Calculated properties

With r2SCANh, we obtain for tetragonal MnO (I-4m2) a largest atomic moment of 3.96 μB and a magnetisation of 0.00 T. When MnO (Fm-3m) is measured, the ordered moment is 5 μB (for Mn, neutron diffraction).
Calculations on triclinic CoPO<sub>4</sub>·H<sub>2</sub>O (P-1) with r2SCAN+U yield a largest atomic moment of 2.98 μB, a magnetisation of 0.00 T and a lead of parallel spins over the best other order of -21 meV per magnetic atom.